Simulation summary

When Hf2CdCaO6 [R3, #146] is calculated with r²SCAN, the cell volume (hexagonal axes, Z = 3) is 399.3 Å³.
We ran GGA-PBEsol on MgHg5Te6 [R32] and found that its unit cell volume (hexagonal axes, Z = 3) is 1233 Å³.
When ThCdN2 [R-3m, #166] is calculated with r²SCAN, the unit cell volume (hexagonal axes) is 235.2 Å³, the number of atoms in the cell is 12 and the volume per atom is 19.60 Å³.
When D022 Al3Zr is calculated with GGA-PBEsol, the conventional cell volume (8 atoms) is 138.3 Å³.